Simulation summary

| crystal | symmetry | system | theory | remark | E_surf [J/m²] |
|---|---|---|---|---|---|
| Ta2Mo5 | R-3m | (10-11) surface, 11.4 Å film | HSE12s | doubtful: it includes the strain energy of another functional's geometry | 3.63 |
| rhombohedral nickel cobalt tin telluride (NiCo3Sn6Te6) | R-3 | (11-20) surface | r2SCAN | - | 0.71 |
| rhombohedral cobalt aluminum oxide (CoAl3O6) | R-3 | (10-11) surface, nonmagnetic calculation | r2SCAN | - | 2.51 |
| tetragonal cerium boride (CeB4) | P4/mbm | (1 1 1) surface | r2SCAN+rVV10 | - | 2.41 |
| NF3 | R3m | (21-31) surface | r2SCAN+rVV10 | - | 0.08 |
| monoclinic K2Sb4O11 | C2/m | (0 0 1) surface | r2SCAN | - | 0.83 |
| tetragonal hafnium palladium silicide (HfPd5Si) | P4/mmm | (0 0 1) surface | r2SCAN | - | 1.78 |
| tetragonal MgBeSi2P4 | I-4 | (1 0 0) surface | r2SCAN | - | 0.96 |